Calculated properties

With MACE-MPA-0 (machine-learned potential), we obtain for Ge₂N₂O (Cmc2₁, No. 36) a cell volume V of 283.1 Å³ and a number of atoms in the cell of 20. With GGA-PBE, we obtain for AlInB₂Sb₄ (P-4m2, No. 115) a conventional cell volume of 403.3 Å³ and a number of formula units Z of 2. Calculations on InB5Sb6 (P3m1) with DFT-LDA yield a volume of the conventional unit cell (12 atoms) of 239.1 Å³. Calculations on Mo2Ir3B5 (Imm2) with r²SCAN yield a cell volume (Z = 2) of 212.0 Å³. Calculations on RuCuAl₃ (I4mm, No. 107) with SevenNet-0 (machine-learned potential) yield a cell volume (Z = 2) of 140.3 Å³ and a volume per atom of 14.03 Å³. Calculations on RhAsS (Pmn21) with PET-OMat-S (machine-learned potential) yield a unit cell volume of 102.9 Å³ and a number of formula units Z of 2. Calculations on Al₄PSb₃ (Cmmm, No. 65) with PET-OMat-S (machine-learned potential) (remark: doubtful: it relaxed to a cell whose proportions differ from the given one's by over 8%) yield a volume of the unit cell of 330.7 Å³ and a number of formula units Z of 2. Calculations on Ac₃GaO₆ (P2₁/c, No. 14) with r²SCAN yield a cell volume of 315.4 Å³ and a number of formula units Z of 2. Calculations on MnFe₃Ni₃Co (Pmm2, No. 25) with MACE-MPA-0 (machine-learned potential) yield a cell volume V of 185.1 Å³ and a number of atoms in the cell of 16. With HSE, we obtain for MgH₃SCl₃ (Pm, No. 6) a volume of the unit cell of 131.2 Å³ and a number of formula units Z of 1. Calculations on TiWNiSi3 (Amm2) with r²SCAN yield a volume of the unit cell (12 atoms) of 161.6 Å³. Calculations on Cr₃Si₄ (I4/mmm, No. 139) with r²SCAN yield a volume of the unit cell of 162.3 Å³ and a number of atoms in the cell of 14. With N12, we obtain for Tl₄CdHgSe₄ (P2/m, No. 10) a unit-cell volume of 317.8 Å³ and a number of formula units Z of 1. With SG4, we obtain for Hf₂ZrRh₆Ga₃ (Immm, No. 71) a cell volume of 362.6 Å³ and a number of formula units Z of 2. Calculations on NaSrTiNbO₆ (F-43m, No. 216) with BEEF-vdW yield a conventional cell volume of 499.0 Å³ and a number of formula units Z of 4. Calculations on Ba₃Sb₂Te₆ (R-3c, No. 167) with r²SCAN yield a conventional cell volume (hexagonal axes, Z = 6) of 2803 Å³. Calculations on AsNO (I2₁2₁2₁, No. 24) with r²SCAN yield a unit cell volume (12 atoms) of 178.2 Å³. With r²SCAN, we obtain for Sr5TlAl5 (P-6m2) a cell volume (Z = 1) of 321.3 Å³ and a volume per atom of 29.21 Å³. Calculations on Ca₂SeTe (R-3m, No. 166) with GGA-PBE yield a conventional cell volume (hexagonal axes) of 354.4 Å³ and a number of formula units Z of 3. With GGA-PBEsol, we obtain for Sn₂Cd₄Se₃Te₃ (Cm, No. 8) a cell volume (24 atoms) of 622.6 Å³ and a volume per atom of 25.94 Å³. Calculations on Pb₄SSe₂Te (P2/m, No. 10) with r²SCAN yield a unit cell volume of 241.1 Å³ and a number of formula units Z of 1. Calculations on Hf7ZrO4 (Cm) with r²SCAN yield a unit cell volume of 367.6 Å³, a number of formula units Z of 2 and a volume per atom of 15.32 Å³. Calculations on LaMnHfO₅ (P2₁, No. 4) with r²SCAN+U yield a unit cell volume of 424.6 Å³ and a number of atoms in the cell of 32. With GGA-PBEsol, we obtain for Sc₃Pt₄Si₄ (Immm, No. 71) a unit cell volume (Z = 2) of 350.0 Å³ and a volume per atom of 15.91 Å³.